| Formula | Symmetry | Case | Method | Remark | Result |
|---|---|---|---|---|---|
| Hf2BBi | P63/mmc | - | r2SCAN meta-GGA | - | volume 19.2 Å³/atom |
| InGaAl2Sb4 | P-4m2 | at 3 GPa | PBEsol+D3 | - | lowest optical phonon at the zone centre (negative if imaginary) 33.20 cm⁻¹ |
| K2LiAgF6 | Fm-3m | - | r2SCAN meta-GGA | - | magnetic moment 0.00 μB/atom |
| CsHgScCl₆ | P312 | - | HSE06 hybrid DFT | - | volume 34.5 Å³/atom |
| MgCd3Te4 | P-43m | Mg 2p3/2 core level | HSE06 hybrid DFT | - | binding energy from the valence band top 49.56 eV |
| ScInGa₂N₄ | R3̄m | -2.4% isotropic strain within the (0001) plane | PET-OMAD-S (machine-learned potential) | - | energy relative to the unstrained cell 19.63 meV/atom; mean in-plane stress, positive in tension -12.75 GPa |
| chalcopyrite ZnGeN₂ | - | - | r2SCAN meta-GGA | - | strongest Raman line 620 cm-1; strongest Raman line percent of area 87; strongest Raman line efficiency 480 ×10⁻⁹ per cm per sr; total Raman efficiency 550 ×10⁻⁹ per cm per sr; mean electronic permittivity 5.62 |
| GaInAl₂O₆ | P3̄m1 | - | HSE06 hybrid DFT | - | density 5.474 g/cm³; mean distance to the nearest neighbour 1.910 Å; lattice constant a 3.152 Å; lattice constant c 11.79 Å; mean distance from the Ga site to its 6 nearest neighbours 2.055 Å |
| W₃VS₈ | P6̄m2 | - | BEEF-vdW | - | density of states within about 0.4 eV of the Fermi level 0.144 states/eV per atom; spin polarisation near the Fermi level -33.71 %; largest spin moment on one atom 0.817 μB |
| Am₄OBr₆ | P6₃mc | 300 K | r2SCAN+rVV10 | - | lattice thermal conductivity (a) 0.51 W/(m K); lattice thermal conductivity (b) 0.51 W/(m K); lattice thermal conductivity (c) 0.47 W/(m K) |
| 1T-TiS₂ | - | substitutional chromium on the titanium site, 1 of 9 replaced | rVV10 | doubtful: the moment doesn't fit the electron count, so bands are partly filled on this k-mesh | density of states within about 0.4 eV of the Fermi level 0.259 states/eV per atom; spin polarisation near the Fermi level 34.50 %; net spin moment of the cell 2.631 μB; largest spin moment on one atom 2.415 μB |
| CrTi gate on a-SiO₂ | - | - | r2SCAN with HSE06 band edges | a learned potential made the glass; doubtful | hole barrier 5.527 eV |
| KRhSe2 | R3m | +3% biaxial strain in the (0001) plane, other dimensions held | r2SCAN meta-GGA | - | lowest optical phonon at the zone centre (negative if imaginary) 90.60 cm⁻¹ |
| Li₂Sr₃(001) | P4₂/mnm | terminated by 2 Sr, with Li beneath and, on the other side, Li-terminated, with Sr beneath | r2SCAN meta-GGA | - | mean surface energy 0.43 J/m²; mean tensile surface stress averaged over directions 0.4 N/m |
| double perovskite Sr₂AlNbO₆ | - | +3% biaxial (001) strain at constant perpendicular cell length | r2SCAN meta-GGA | - | computed band gap 3.31 eV |
| Ba6AuIn | R-3 | - | r2SCAN meta-GGA | - | mean Bader basin volume (Ba) 52.9 Å³; mean Bader basin volume (Au) 64.6 Å³; mean Bader basin volume (In) 78.8 Å³ |